Computed values

Q: What does DFT (r2SCAN) give for Mg2V3N5 (space group P-1)?
A: The unit cell volume is 367.2 Å³ and the number of atoms in the cell is 40.

Task: estimate the DFT-LDA result for InGaS₂ (space group #160).
Answer: unit cell volume (hexagonal axes) 273.2 Å³ and number of formula units Z 3

Task: estimate the DFT (r2SCAN) result for LaNiO (space group #166).
Answer: unit cell volume (hexagonal axes) 316.6 Å³ and number of atoms in the cell 18

Q: What does DFT-LDA give for δ′-niobium nitride (space group #194)?
A: The unit cell volume is 41.37 Å³ and the number of formula units Z is 2.

Q: What does DFT (PBE) give for BaAg₂SnS₄ (space group #23)?
A: The unit cell volume (16 atoms) is 419.4 Å³ and the volume per atom is 26.22 Å³.

Q: What does DFT (r2SCAN) give for Ca₇FeTa₃₂O₈₈ (space group #5)?
A: The unit cell volume is 3292 Å³ and the number of formula units Z is 2.

Q: What does PET-MAD-S 1.6 (machine-learned potential) give for Cu₄SbAs (space group #99)?
A: The unit cell volume is 90.63 Å³ and the number of formula units Z is 1.

Task: estimate the BEEF-vdW result for orthorhombic Ag₈SnSe₆.
Answer: unit cell volume (Z = 2) 748.2 Å³

Task: estimate the mBEEF result for Mg₂HgZnSe₄ (space group #121).
Answer: unit cell volume (16 atoms) 417.1 Å³

Task: estimate the DFT (PBEsol) result for LaCoBC (space group #129).
Answer: unit cell volume 105.8 Å³ and number of atoms in the cell 8

Task: estimate the DFT (r2SCAN) result for YSc₃Al₂N₆ (space group #10).
Answer: unit cell volume 132.6 Å³ and number of atoms in the cell 12

Task: estimate the HSEsol result for Sc₂SbS (space group #59).
Answer: unit cell volume 168.8 Å³ and number of formula units Z 2

Task: estimate the DFT (r2SCAN) result for FePtAu4 (space group C2/m).
Answer: unit cell volume 197.7 Å³, number of atoms in the cell 12 and volume per atom 16.47 Å³

Q: What does r2SCAN+SOC give for Rh3Zn5 (space group Cmmm)?
A: The unit cell volume (Z = 2) is 214.8 Å³.

Q: What does DFT (r2SCAN) give for SrAgSn₂ (space group #63)?
A: The unit cell volume is 446.4 Å³ and the number of formula units Z is 4.

Task: estimate the MS-B86bl result for LaScRu (space group #129).
Answer: unit cell volume (Z = 2) 141.4 Å³ and volume per atom 23.56 Å³